Calculated properties

Cd2IP3 [No. 15], conduction electrons
functional: HSE06 + spin-orbit coupling
300 K Seebeck coefficient when doped to 1e+18 carriers per cubic centimeter: -392 μV K⁻¹
300 K Seebeck coefficient when doped to 1e+19 carriers per cubic centimeter: -203 μV K⁻¹
300 K Seebeck coefficient when doped to 1e+20 carriers per cubic centimeter: -69 μV K⁻¹
300 K Seebeck coefficient when doped to 1e+21 carriers per cubic centimeter: -37 μV K⁻¹

ScFe2 intermetallic [No. 227], (111) face, terminated by a half layer of Fe over Sc
functional: r2SCAN
tensile surface stress τ averaged over in-plane directions: 1.8 N/m